At the r2SCAN level, crystalline Hf3Re deposited on a-HfO2, interfacial oxygen 2 nm⁻² (remark: a learned potential made the glass; this method failed its lab check) shows a metal gate effective work function of 3.515 eV.
According to r2SCAN, largely disordered Tl3Mo deposited on a-ZrO2, interfacial oxygen 7 nm⁻² (remark: a learned potential made the glass; this method failed its lab check) has a metal gate effective work function of 4.715 eV.
At the r2SCAN level, largely disordered Be3Sc deposited on a-Al2O3, interfacial oxygen 2 nm⁻² (remark: a learned potential made the glass; this method failed its lab check) shows a metal gate effective work function of 3.467 eV.
At the r2SCAN level, Ru3Be on amorphous Al2O3 (remark: a learned potential made the glass; this method failed a lab check: effective work function on HfO₂) shows a metal gate effective work function of 4.349 eV.